HSE06 gives O 1s core-level photoemission in cubic perovskite PbZrO₃ a binding energy from the valence band top of 526.09 eV.
r²SCAN+U gives Al 2p3/2 core-level photoemission in inverse spinel NiAl₂O₄ (Imma) a binding energy from the valence band top of 74.09 eV.
r2SCAN predicts that O 1s core-level photoemission in Mg₂GeO₄ (Fd-3m) (reference: IrO2, in space group 136) has a binding energy from the valence band top of 528.48 eV, a binding energy shift of -1.52 eV, an initial state part of the shift of -3.91 eV and a screening part of the shift of 2.40 eV.
r2SCAN gives O 1s core-level photoemission in Te₄O₉ (R-3) (reference: IrO2, in space group 136) a binding energy from the valence band top of 528.58 eV, a binding energy shift of -1.42 eV, an initial state part of the shift of -2.84 eV and a screening part of the shift of 1.42 eV.
r2SCAN gives Sn 3d core-level photoemission in Mg₂SnGeP₄ (I-4) (reference: white tin, in space group 141) a binding energy from the valence band top of 485.23 eV, a binding energy shift of 0.33 eV, an initial state part of the shift of -0.42 eV and a screening part of the shift of 0.75 eV.
r2SCAN predicts that In 3d core-level photoemission in CuAu-ordered CuInS₂ (P-4m2) (reference: indium, in space group 139) has a binding energy from the valence band top of 444.80 eV, a binding energy shift of 0.90 eV, an initial state part of the shift of 0.19 eV and a screening part of the shift of 0.71 eV.
r2SCAN predicts that Mg 2p core-level photoemission in pyrite-type MgTe₂ (reference: magnesium, in space group 194) has a binding energy from the valence band top of 50.10 eV, a binding energy shift of 0.60 eV, an initial state part of the shift of -0.22 eV and a screening part of the shift of 0.81 eV.
HSE06 predicts that the O 1s core level of Ca3CuRhO6 (C2/c) has a binding energy from the valence band top of 527.05 eV.